DFT results

r2SCAN meta-GGA predicts that the tetragonal IrLiSn₄(110) surface (#140) (terminated by 2 Sn, with Sn beneath) has a work function of 4.43 eV.